{"compound": "rhombohedral Ba2BiSbO6", "method": "r2SCAN", "unit cell volume (hexagonal axes, Z = 3) [Å³]": 471.9}
{"compound": "Cs4Au6Se5", "space_group": "P31m, trigonal", "method": "r2SCAN+rVV10", "unit cell volume [Å³]": 502.4, "number of atoms in the cell": 15}
{"compound": "Sr3Bi2Se4Te2", "space_group": "R-3m, rhombohedral", "method": "r2SCAN+D4", "unit cell volume (hexagonal axes) [Å³]": 1055, "number of formula units Z": 3}
{"compound": "rock-salt manganese(II) oxide", "method": "PET-OMATPES (a learned potential that was trained on r2SCAN), at its own relaxed structure and not DFT's", "unit cell volume [Å³]": 87.76, "number of formula units Z": 4}
{"compound": "lithium metaborate (LiBO2)", "space_group": "P2_1/c, monoclinic", "method": "r2SCAN+D3", "unit cell volume (Z = 4) [Å³]": 142.7}
{"compound": "Y4Ti4Si3Ge", "space_group": "I4mm", "method": "PBEsol", "unit cell volume (24 atoms) [Å³]": 481.2}
{"compound": "HfVN2", "space_group": "P-6m2", "method": "PET-OMat-S (machine-learned potential)", "unit cell volume (4 atoms) [Å³]": 48.69}
{"compound": "thallium chloride (TlCl)", "space_group": "Cmmm, orthorhombic", "method": "r2SCAN", "unit cell volume (Z = 6) [Å³]": 376.9}